First-principles data

r2SCAN+rVV10 run on CuB2C8N8 (space group C2/m) (remark: the magnetic order is undecided) finished: net magnetic moment per formula unit = 1.00 μB
r²SCAN run on Co₂Pd₂Ni (space group I4mm) (remark: another spin order may be lower) finished: net magnetic moment per formula unit = 5.15 μB
HSE run on Tl2DyCuCl6 (space group Fm-3m) (remark: another spin order may be lower) finished: net magnetic moment per formula unit = 5.0 μB
r²SCAN run on NaTaSe2 (space group P63/mmc) finished: net magnetic moment per formula unit = 0.00 μB
PBEsol+SOC run on FeNi₅Al (space group P4/mmm) (remark: not the ground state) finished: net magnetic moment per formula unit = 0.02 μB
HSE run on Zn₄H₂SCl₄ (space group P3m1) finished: net magnetic moment per formula unit = 0.00 μB
optB86b-vdW run on MnFeCo₆ (space group P4/mmm) finished: net magnetic moment per formula unit = 9.91 μB
HSE run on ScMnNS (space group P4/mmm) (remark: another spin order may be lower) finished: net magnetic moment per formula unit = 4.86 μB
r2SCAN+U run on Li₃MnRhO₆ (space group C2) finished: net magnetic moment per formula unit = 1.00 μB
r²SCAN run on Tm₂FeCo₂ (space group Immm) (remark: 4f moments left out) finished: net magnetic moment per formula unit = 0.00 μB
HSE06+D3 run on YOCl (space group P4/nmm) finished: net magnetic moment per formula unit = 0.00 μB
r2SCAN+rVV10 run on MnAlSi (space group Fdd2) finished: net magnetic moment per formula unit = 0.00 μB
optB86b-vdW run on Fe2Pt2Ga (space group C2/m) (remark: another spin order may be lower) finished: net magnetic moment per formula unit = 5.57 μB
GGA-PBE run on Fe₂O(CO₃)₂ (space group P1̄) finished: net magnetic moment per formula unit = 0.00 μB
r²SCAN run on LiGa2SnSb (space group P-4m2) finished: net magnetic moment per formula unit = 0.00 μB
r2SCAN+U run on Ni₂FePaO₆ (space group R3) finished: net magnetic moment per formula unit = 5.0 μB